r²SCAN+rVV10 run on TaN(10-10) (P-6m2)/ZrSi2(010) junction finished: interfacial work of separation = 2.74 J/m^2, minimum interfacial distance = 2.16 Å
r²SCAN+rVV10 run on Ni3P(110)/AlSb(110) junction (remark: this method failed a lab check: work of separation) finished: interfacial work of separation = 1.67 J/m^2
r²SCAN+rVV10 run on PtCoO2(0001)/LiTl(110) junction, fit 3 finished: interfacial work of separation = 3.75 J/m^2, minimum interfacial distance = 2.44 Å, V_CPD = 1.55 eV
r²SCAN+rVV10 run on Sn(110)/hexagonal CdSe(10-10) junction (remark: this method failed a lab check: work of separation) finished: interfacial work of separation = 0.537 J/m^2
r²SCAN+rVV10 run on Ta(110)/TaS2(0001) junction finished: interfacial work of separation = 2.90 J/m^2, minimum interfacial distance = 2.43 Å, V_CPD = -1.25 eV
r²SCAN+rVV10 run on Li3N(10-10)/ZnAs(100) junction finished: interfacial work of separation = 0.57 J/m^2, minimum interfacial distance = 2.61 Å, interface dipole barrier = -1.66 eV
r²SCAN+rVV10 run on TbAs(100)/monoclinic HfO2(111) junction (remark: this method failed a lab check: work of separation) finished: interfacial work of separation = 1.08 J/m^2
r²SCAN+rVV10 run on BaSnF6(10-10)/CaTe(100) junction finished: interfacial work of separation = 0.427 J/m^2, minimum interfacial distance = 2.10 Å, interface dipole barrier = 0.0689 eV
r²SCAN+rVV10 run on Pd(111)/CoSi(001) (remark: this method failed its lab check) finished: interfacial work of separation = 3.86 J/m^2, Wad (capped at 2γ_metal) = 3.78 J/m^2, contact angle = 0 °
r²SCAN+rVV10 run on MgSc2S4(100)/ZnGa2S4(100) junction finished: interfacial work of separation = 1.53 J/m^2, minimum interfacial distance = 2.22 Å, interface dipole barrier = 0.166 eV
r²SCAN+rVV10 run on CaMg2As2(0001)/CsH(100) junction finished: interfacial work of separation = 0.55 J/m^2, minimum interfacial distance = 1.87 Å, interface dipole barrier = 2.36 eV
r²SCAN+rVV10 run on Cmc21 Si2N2O(010) on Pm-3m BaSnO3(100) finished: interfacial work of separation = 2.27 J/m^2, minimum interfacial distance = 1.66 Å, interface dipole barrier = 1.91 eV
r²SCAN+rVV10 run on Fm-3m BaF2(110) on Fm-3m RbH(100) finished: interfacial work of separation = 0.513 J/m^2, minimum interfacial distance = 2.78 Å, interface dipole barrier = -0.0337 eV
r²SCAN+rVV10 run on Cmcm LaRh(010) on P63/mmc Ti(10-11) finished: interfacial work of separation = 2.75 J/m^2, minimum interfacial distance = 2.45 Å, V_CPD = -1.32 eV
r²SCAN+rVV10 run on InBr(110)/monoclinic ZrO2(11-1) junction finished: interfacial work of separation = 0.640 J/m^2, minimum interfacial distance = 2.13 Å, interface dipole barrier = 0.389 eV
r²SCAN+rVV10 run on Fm-3m TiN(100) on I-43m Ca4Al6O13(100) (remark: this method failed a lab check: work of separation) finished: interfacial work of separation = 0.820 J/m^2
r²SCAN+rVV10 run on Na2Te(110)/Ge(110) junction finished: interfacial work of separation = 0.786 J/m^2, minimum interfacial distance = 2.76 Å, interface dipole barrier = -1.42 eV
r²SCAN+rVV10 run on I4/mmm In(101) on P21/c As2S3(010) (remark: this method failed a lab check: work of separation) finished: interfacial work of separation = 0.38 J/m^2
r²SCAN+rVV10 run on GeSe(100)/Cu3AsS4(010) junction finished: interfacial work of separation = 0.35 J/m^2, minimum interfacial distance = 2.47 Å, interface dipole barrier = -0.24 eV
r²SCAN+rVV10 run on Ag(001)/BeO(11−20) (remark: this method failed a lab check: a work of adhesion's change between two substrates) finished: interfacial work of separation = 0.51 J/m^2, Wad (capped at 2γ_metal) = 0.51 J/m^2, contact angle = 127 °
r²SCAN+rVV10 run on P-4m2 InGaSb2(112) [zincblende (110)] on P-4m2 CdZnTe2(112) [zincblende (110)], fit 2 finished: interfacial work of separation = 0.97 J/m^2, minimum distance across the interface = 2.62 Å, interface dipole potential step = -0.11 eV
r²SCAN+rVV10 run on Fm-3m RbCl(100) on P42/mmc PtS(100) finished: interfacial work of separation = 0.59 J/m^2, minimum interfacial distance = 2.38 Å, interface dipole barrier = -1.65 eV
r²SCAN+rVV10 run on LiI(110)/Ca3BiN(110) junction finished: interfacial work of separation = 0.610 J/m^2, minimum interfacial distance = 1.99 Å, interface dipole barrier = 0.859 eV
r²SCAN+rVV10 run on BaCO3(100)/rhombohedral Ga2O3(10-11) junction finished: interfacial work of separation = 1.06 J/m^2, minimum interfacial distance = 2.00 Å, interface dipole barrier = -2.19 eV